Computed values

Task: estimate the DFT-PBEsol result for KLi2Bi (Pmmn).
Answer: unit cell volume 225.9 Å³, number of atoms in the cell 8 and volume per atom 28.24 Å³

Task: estimate the DFT-HSE06 result for monoclinic Cd$_{3}$MgS$_{4}$ (No. 12).
Answer: unit cell volume (16 atoms) 314.2 Å³

Q: What does r2SCAN+rVV10 give for orthorhombic As$_{3}$GaSnZn (No. 44)?
A: The unit cell volume is 290.6 Å³, the number of formula units Z is 2 and the volume per atom is 24.22 Å³.

Task: estimate the AM05 result for cubic Co$_{3}$Ru$_{5}$ (No. 229).
Answer: unit cell volume (Z = 2) 197.5 Å³